{"formula": "monoclinic Ca2S3O3", "sg": "C2", "xc": "BLYP", "remark": "doubtful: it includes the strain energy of another functional's geometry", "E_mix (ref. CaO3 and CaS3, both Aea2) [meV/atom]": -217.0}